At the r2SCAN+U level, alpha-nickel pyrophosphate (at 300 K) shows a κ_L of 5.3 W/m·K, an isotopically pure κ_ph of 5.3 W/m·K, a phonon thermal conductivity κ_ph in grains of size 100 nm of 3.5 W/m·K, a phonon thermal diffusivity of 2.1 mm²/s, a C_V/V of 2.51 MJ/(m³ K) and a specific-heat-weighted anharmonic phonon linewidth in percent of frequency of 1.6.
According to r2SCAN, hexagonal Ce3CuGeS7 in P63 (at 300 K) has a κ_L of 2.3 W/m·K, an isotopically pure κ_ph of 2.3 W/m·K, a phonon thermal conductivity κ_ph in grains of size 100 nm of 1.4 W/m·K, a phonon thermal diffusivity of 1.3 mm²/s, a C_V/V of 1.70 MJ/(m³ K) and a specific-heat-weighted anharmonic phonon linewidth in percent of frequency of 1.7.